Simulation summary

Zr₂Mo₂C₃ (C2/m) by r2SCAN → absorption of a small sphere in water (400 to 700 nm) 13 μm²/μm³, absorption of a small sphere in water (700 to 1350 nm) 5.5 μm²/μm³
Sc₅MgPt₆ (Immm) by r2SCAN → absorption of a small sphere in water (400 to 700 nm) 35 μm²/μm³, absorption of a small sphere in water (700 to 1350 nm) 3.7 μm²/μm³
Y₂AuSi₂ (P4/mbm) by r2SCAN → absorption of a small sphere in water (400 to 700 nm) 13 μm²/μm³, absorption of a small sphere in water (700 to 1350 nm) 5.8 μm²/μm³
Tb2Ni2In (P4/mbm) by r2SCAN → absorption of a small sphere in water (400 to 700 nm) 18 μm²/μm³, absorption of a small sphere in water (700 to 1350 nm) 5.4 μm²/μm³
TiAgZn (P4/nmm) by r2SCAN → absorption of a small sphere in water (400 to 700 nm) 17 μm²/μm³, absorption of a small sphere in water (700 to 1350 nm) 3.7 μm²/μm³
La3Ni2As2N3 (I4/mmm) by r2SCAN → absorption of a small sphere in water (400 to 700 nm) 11 μm²/μm³, absorption of a small sphere in water (700 to 1350 nm) 11 μm²/μm³
ErCu₂Ge₂ (I4/mmm) by r2SCAN → absorption of a small sphere in water (400 to 700 nm) 16 μm²/μm³, absorption of a small sphere in water (700 to 1350 nm) 5.4 μm²/μm³
Y₃IrAl₃Ge₂ (P-62m) by r2SCAN → absorption of a small sphere in water (400 to 700 nm) 9.3 μm²/μm³, absorption of a small sphere in water (700 to 1350 nm) 2.8 μm²/μm³
Nb2Rh5Pt5 (C2/m) by r2SCAN → absorption of a small sphere in water (400 to 700 nm) 7.8 μm²/μm³, absorption of a small sphere in water (700 to 1350 nm) 2.8 μm²/μm³
HfNbV₄ (F-43m) by r2SCAN → absorption of a small sphere in water (400 to 700 nm) 9.8 μm²/μm³, absorption of a small sphere in water (700 to 1350 nm) 3.8 μm²/μm³
YCu₂GaSi (I4mm) by r2SCAN → absorption of a small sphere in water (400 to 700 nm) 19 μm²/μm³, absorption of a small sphere in water (700 to 1350 nm) 7.3 μm²/μm³
Mo2CuGa5 (P-4m2) by r2SCAN → absorption of a small sphere in water (400 to 700 nm) 6.5 μm²/μm³, absorption of a small sphere in water (700 to 1350 nm) 2.0 μm²/μm³